Simulation summary

crystal, symmetry, system, theory, remark, result
La2O6W, Pmn21, "point defect v_{W}, site 2a at 0 0.25 0.52", r2SCAN with HSE06 band edges, -, no. of unpaired e⁻ (charge +2) 0.00; no. of unpaired e⁻ (charge +1) 1; no. of unpaired e⁻ (charge 0) 2; no. of unpaired e⁻ (charge -1) 1; no. of unpaired e⁻ (charge -2) 0.00; no. of unpaired e⁻ (charge -4) 0.00
Ca9CdO10, C2/m, "point defect Cl_{O}, site 8j at 0.25 0.1 0.25", r2SCAN with HSE06 band edges, further charges may be stable, no. of unpaired e⁻ (charge +1) 0.00; no. of unpaired e⁻ (charge 0) 1